K2TlFe3O6 (space group C2/m, no. 12) was studied in r²SCAN, where its magnetic moment equals 0.00 μB/formula unit.
SrO2 (space group C2/c, no. 15) was studied in r²SCAN+rVV10, where its magnetic moment equals 0.00 μB/formula unit.
Within optB86b-vdW, CrPd12 (space group Im-3) (remark: not the ground state) is found to have a magnetic moment of 0.99 μB/formula unit.
Within r²SCAN+D4, H3SI (space group R3m, no. 160) is found to have a magnetic moment of 0.00 μB/formula unit.
Within HSE12s, CoAg7 (space group Fmmm) (remark: another spin order may be lower) is found to have a magnetic moment of 2.02 μB/formula unit.
Within r²SCAN+rVV10, LiAgO2 (space group P21/m, no. 11) is found to have a magnetic moment of 0.00 μB/formula unit.
MgTiNi (space group P4/nmm, no. 129) was studied in r²SCAN, where its magnetic moment equals 0.00 μB/formula unit.
Ca3GeN (space group Pnma, no. 62) was studied in r²SCAN+rVV10, where its magnetic moment equals 0.00 μB/formula unit.
Mn4NiRhGaSi (space group Pmm2, no. 25) was studied in r²SCAN, where its magnetic moment equals 1.5 μB/formula unit.
SrCo2GeO6 (space group I4mm, no. 107) was studied in r²SCAN+U, where its magnetic moment equals 0.00 μB/formula unit.
Fe2PtNi (space group Pmmm, no. 47) was studied in PW91, where its magnetic moment equals 6.57 μB/formula unit.
Zn3BeS4 (space group R3m, no. 160) was studied in r²SCAN, where its magnetic moment equals 0.00 μB/formula unit.